At the r²SCAN level, W2AgEuO8 [C2/m] shows a site moments (Eu) of 5.96 μB.
At the r²SCAN+U level, MnZnF6 [R-3] shows a site moments (Mn) of 2.51 μB.
At the r²SCAN+U level, KCaUBr6 [P-31c] shows a site moments (U) of 2.79 μB.
At the r²SCAN level, PdLaSr2 [Cmcm] shows a site moments (Sr) of 0.03 μB and a site moments (La) of 0.09 μB.
According to r²SCAN, Be2EuK2F8 [R-3m] has a site moments (Eu) of 6.82 μB.
According to r²SCAN, IrCoHfSc [F-43m] has a site moments (Sc) of -0.12 μB, a site moments (Hf) of -0.13 μB, a site moments (Co) of 1.51 μB and a site moments (Ir) of 0.18 μB.
According to r²SCAN, Pd14MnHf [P4/mmm] has a site moments (Hf) of -0.04 μB and a site moments (Mn) of 4.20 μB.
According to r²SCAN, ZrScS [P4/nmm] has a site moments (Zr) of 0.16 μB.
At the r²SCAN+U level, IrFeMg2O6 [R3] shows a site moments (Fe) of 3.85 μB and a site moments (Ir) of -0.72 μB.
According to r²SCAN+rVV10, PuK2Cl6 [P-1] has a site moments (Pu) of 3.85 μB.
At the r²SCAN level, CoCrP2 [Pmn21] shows a site moments (Cr) of 1.99 μB and a site moments (Co) of 0.11 μB.
According to r²SCAN, Al3V4Sc2C3 [C2/c] has a site moments (Sc) of 0.03 μB.
According to r²SCAN, FeTiHf [Imma] has a site moments (Hf) of -0.36 μB, a site moments (Ti) of -0.65 μB and a site moments (Fe) of 2.01 μB.
At the r²SCAN level, HfVMn [Imma] shows a site moments (Hf) of -0.38 μB, a site moments (V) of -1.40 μB and a site moments (Mn) of 2.66 μB.
At the r²SCAN level, Rb2Ni2CoS4 [Fmmm] shows a site moments (Co) of 1.05 μB.
According to r²SCAN, SnFeLa4 [Immm] has a site moments (Fe) of 2.25 μB and a site moments (Sn) of -0.04 μB.